DFT results

We ran r²SCAN on Ba1 Cu1 In1 S3 [Cmcm] and found that its per-atom electron population of the occupied In(5p) states is 1.6, its per-atom electron population of the occupied S(3p) states is 5.0 and its occupied S 3p band centre relative to the VBM is -3.01 eV.

When Ge2 Rh2 Sm1 [I4/mmm] is calculated with r²SCAN, the per-atom electron population of the occupied Sm(5d) states is 2.1, the Sm 5d-band center vs. EF (occupied states) is -2.81 eV, the per-atom electron population of the occupied Rh(4d) states is 8.3, the Rh 4d-band center vs. EF (occupied states) is -3.12 eV, the per-atom electron population of the occupied Ge(4s) states is 1.3 and the Ge 4s-band center vs. EF (occupied states) is -9.63 eV.

When As2 Au1 Sr2 [C2/m] is calculated with r²SCAN+rVV10, the per-atom electron population of the occupied Au(5d) states is 9.7, the Au 5d-band center vs. EF (occupied states) is -5.46 eV, the per-atom electron population of the occupied As(4s) states is 1.8, the As 4s-band center vs. EF (occupied states) is -11.07 eV, the per-atom electron population of the occupied As(4p) states is 4.4 and the As 4p-band center vs. EF (occupied states) is -2.84 eV.

We ran r²SCAN on Al3 Ir2 La2 [C2/m] and found that its per-atom electron population of the occupied La(5d) states is 2.2, its La 5d-band center vs. EF (occupied states) is -2.43 eV, its per-atom electron population of the occupied La(4f) states is 0.2, its La 4f-band center vs. EF (occupied states) is -1.82 eV, its per-atom electron population of the occupied Ir(5d) states is 8.1 and its Ir 5d-band center vs. EF (occupied states) is -2.93 eV.

When B2 Ir2 La1 N2 Y1 [P4mm] is calculated with r²SCAN, the per-atom electron population of the occupied La(5d) states is 1.6, the La 5d-band center vs. EF (occupied states) is -3.69 eV, the per-atom electron population of the occupied La(4f) states is 0.2, the La 4f-band center vs. EF (occupied states) is -2.77 eV, the per-atom electron population of the occupied Y(4d) states is 1.5 and the Y 4d-band center vs. EF (occupied states) is -3.45 eV.

When Al1 Ca2 Ga4 Pd3 [P-4m2] is calculated with r²SCAN, the per-atom electron population of the occupied Al(3p) states is 2.3 and the Al 3p-band center vs. EF (occupied states) is -3.50 eV.

We ran r²SCAN on ordered Cs0.75K0.25Pb [Cmcm] and found that its per-atom electron population of the occupied Cs(5p) states is 6.0, its occupied Cs 5p band centre relative to the VBM is -10.46 eV, its per-atom electron population of the occupied K(3p) states is 6.0, its occupied K 3p band centre relative to the VBM is -15.22 eV, its per-atom electron population of the occupied Pb(6s) states is 1.7 and its occupied Pb 6s band centre relative to the VBM is -7.84 eV.

We ran r²SCAN on Ga3 Ir4 La2 Sn1 [P-4m2] and found that its per-atom electron population of the occupied La(5d) states is 2.0, its La 5d-band center vs. EF (occupied states) is -2.95 eV, its per-atom electron population of the occupied La(4f) states is 0.2, its La 4f-band center vs. EF (occupied states) is -1.95 eV, its per-atom electron population of the occupied Ir(5d) states is 8.1 and its Ir 5d-band center vs. EF (occupied states) is -2.61 eV.

When As1 Au4 Ca1 [F-43m] is calculated with r²SCAN, the per-atom electron population of the occupied Au(5d) states is 9.8, the Au 5d-band center vs. EF (occupied states) is -4.22 eV, the per-atom electron population of the occupied As(4s) states is 1.9, the As 4s-band center vs. EF (occupied states) is -10.31 eV, the per-atom electron population of the occupied As(4p) states is 4.0 and the As 4p-band center vs. EF (occupied states) is -2.26 eV.

We ran r²SCAN+rVV10 on Au2 Ce1 Cs2 Se4 [C2/m] and found that its per-atom electron population of the occupied Cs(5p) states is 6.0, its occupied Cs 5p band centre relative to the VBM is -8.87 eV, its per-atom electron population of the occupied Ce(5d) states is 2.2, its per-atom electron population of the occupied Ce(4f) states is 1.1, its occupied Ce 4f band centre relative to the VBM is -1.08 eV and its per-atom electron population of the occupied Au(5d) states is 9.6.

We ran r²SCAN on Ag1 Ge2 Sr1 Zn1 [I-4m2] and found that its per-atom electron population of the occupied Ag(4d) states is 9.8, its Ag 4d-band center vs. EF (occupied states) is -5.34 eV, its per-atom electron population of the occupied Zn(3d) states is 10, its Zn 3d-band center vs. EF (occupied states) is -7.66 eV, its per-atom electron population of the occupied Ge(4s) states is 1.6 and its Ge 4s-band center vs. EF (occupied states) is -8.80 eV.

When Mg1 Pt9 Sn2 [P4/mmm] is calculated with r²SCAN, the per-atom electron population of the occupied Pt(5d) states is 9.0, the Pt 5d-band center vs. EF (occupied states) is -3.32 eV, the per-atom electron population of the occupied Sn(5s) states is 1.5, the Sn 5s-band center vs. EF (occupied states) is -7.90 eV, the per-atom electron population of the occupied Sn(5p) states is 2.5 and the Sn 5p-band center vs. EF (occupied states) is -5.24 eV.

We ran r²SCAN+rVV10 on C8H7BrClNO [P2_1/c] and found that its per-atom electron population of the occupied N(2p) states is 3.7, its occupied N 2p band centre relative to the VBM is -5.94 eV, its per-atom electron population of the occupied Br(4p) states is 5.0, its occupied Br 4p band centre relative to the VBM is -2.00 eV, its per-atom electron population of the occupied Cl(3p) states is 5.1 and its occupied Cl 3p band centre relative to the VBM is -3.24 eV.

We ran r²SCAN+U+rVV10 on Rb2TlMoCl6 [P21/m] and found that its per-atom electron population of the occupied Rb(4p) states is 6.0, its occupied Rb 4p band centre relative to the VBM is -9.41 eV, its per-atom electron population of the occupied Tl(6s) states is 1.9, its occupied Tl 6s band centre relative to the VBM is -3.31 eV, its per-atom electron population of the occupied Tl(6p) states is 0.8 and its per-atom electron population of the occupied Mo(4d) states is 4.5.

When Al1 Pd2 [Pnma] is calculated with r²SCAN, the per-atom electron population of the occupied Pd(4d) states is 9.4, the Pd 4d-band center vs. EF (occupied states) is -3.34 eV, the per-atom electron population of the occupied Al(3p) states is 2.0 and the Al 3p-band center vs. EF (occupied states) is -3.93 eV.

When Ba4Cu3ScO9 [Pm-3n] is calculated with r²SCAN, the per-atom electron population of the occupied O(2p) states is 5.2 and the O 2p-band center vs. EF (occupied states) is -2.64 eV.